{"formula": "Tl2MgMnCl6", "sg": "P2_1/c", "xc": "r2SCAN+U+rVV10", "Mn-projected spin moment magnitude from a calculation with spin-orbit coupling [μ_B]": 4.48}
{"formula": "BiZnCoO5", "sg": "P21/c", "xc": "r2SCAN+U", "Co-projected spin moment magnitude from a calculation with spin-orbit coupling [μ_B]": 2.86}
{"formula": "Ni5IrPt6", "sg": "Immm", "xc": "DFT (r2SCAN)", "Ir-projected spin moment magnitude from a calculation with spin-orbit coupling [μ_B]": 0.57, "Pt-projected spin moment magnitude from a calculation with spin-orbit coupling [μ_B]": 0.34, "net μ_spin (SOC) [μB per formula unit]": 6.73}
{"formula": "RuRh2Pt6", "sg": "C2/m", "xc": "DFT (r2SCAN)", "Ru-projected spin moment magnitude from a calculation with spin-orbit coupling [μ_B]": 0.68, "Rh-projected spin moment magnitude from a calculation with spin-orbit coupling [μ_B]": 0.13}
{"formula": "Na2TlPuBr6", "sg": "R3", "xc": "r2SCAN+U", "Pu-projected spin moment magnitude from a calculation with spin-orbit coupling [μ_B]": 4.65, "net μ_spin (SOC) [μB per formula unit]": 4.86}
{"formula": "Bi2VSe4", "sg": "C2/m", "xc": "r2SCAN+rVV10", "V-projected spin moment magnitude from a calculation with spin-orbit coupling [μ_B]": 2.45, "net μ_spin (SOC) [μB per formula unit]": 2.92}
{"formula": "TiNiSb", "sg": "F-43m", "xc": "DFT (r2SCAN)", "Ti-projected spin moment magnitude from a calculation with spin-orbit coupling [μ_B]": 0.45}
{"formula": "NpS4Cl4", "sg": "C2/m", "xc": "r2SCAN+rVV10", "Np-projected spin moment magnitude from a calculation with spin-orbit coupling [μ_B]": 2.71, "net μ_spin (SOC) [μB per formula unit]": 2.90}
{"formula": "Hf2Mn3Ge", "sg": "R-3m", "xc": "DFT (r2SCAN)", "Hf-projected spin moment magnitude from a calculation with spin-orbit coupling [μ_B]": 0.32, "net μ_spin (SOC) [μB per formula unit]": 1.68}
{"formula": "Co8Pt", "sg": "I4/mmm", "xc": "DFT (r2SCAN)", "Co-projected spin moment magnitude from a calculation with spin-orbit coupling [μ_B]": 1.97, "Pt-projected spin moment magnitude from a calculation with spin-orbit coupling [μ_B]": 0.36, "net μ_spin (SOC) [μB per formula unit]": 15.21}
{"formula": "AmB4O7", "sg": "Pmn2_1", "xc": "DFT (r2SCAN)", "Am-projected spin moment magnitude from a calculation with spin-orbit coupling [μ_B]": 6.21, "net μ_spin (SOC) [μB per formula unit]": 6.87}
{"formula": "RbPuO3(SeO3)", "sg": "P1", "xc": "DFT (r2SCAN)", "Pu-projected spin moment magnitude from a calculation with spin-orbit coupling [μ_B]": 0.91, "net μ_spin (SOC) [μB per formula unit]": 0.95}
{"formula": "CuMnWO6", "sg": "P4_2nm", "xc": "r2SCAN+U", "Cu-projected spin moment magnitude from a calculation with spin-orbit coupling [μ_B]": 0.73, "Mn-projected spin moment magnitude from a calculation with spin-orbit coupling [μ_B]": 2.71, "net μ_spin (SOC) [μB per formula unit]": 2.00}
{"formula": "CrPt2Cu", "sg": "P4/mmm", "xc": "DFT (r2SCAN)", "Cr-projected spin moment magnitude from a calculation with spin-orbit coupling [μ_B]": 3.16, "net μ_spin (SOC) [μB per formula unit]": 3.29}
{"formula": "BiAmO2Cl2", "sg": "P4mm", "xc": "DFT (r2SCAN)", "Am-projected spin moment magnitude from a calculation with spin-orbit coupling [μ_B]": 5.29, "net μ_spin (SOC) [μB per formula unit]": 5.84}
{"formula": "TlYCrCl6", "sg": "C2", "xc": "r2SCAN+U+rVV10", "Cr-projected spin moment magnitude from a calculation with spin-orbit coupling [μ_B]": 3.46, "net μ_spin (SOC) [μB per formula unit]": 4.00}
{"formula": "ScHfTi2Sb2", "sg": "I4mm", "xc": "DFT (r2SCAN)", "Ti-projected spin moment magnitude from a calculation with spin-orbit coupling [μ_B]": 0.76}
{"formula": "Tl2YUSe4", "sg": "P2/m", "xc": "r2SCAN+rVV10", "U-projected spin moment magnitude from a calculation with spin-orbit coupling [μ_B]": 2.46}
{"formula": "PdAuF6", "sg": "P-1", "xc": "r2SCAN+rVV10", "Au-projected spin moment magnitude from a calculation with spin-orbit coupling [μ_B]": 0.48}
{"formula": "CsEuAg2Te4", "sg": "P4mm", "xc": "r2SCAN+rVV10", "Eu-projected spin moment magnitude from a calculation with spin-orbit coupling [μ_B]": 6.76, "net μ_spin (SOC) [μB per formula unit]": 6.67}
{"formula": "PaTe2I2", "sg": "C2/m", "xc": "r2SCAN+rVV10", "Pa-projected spin moment magnitude from a calculation with spin-orbit coupling [μ_B]": 0.81}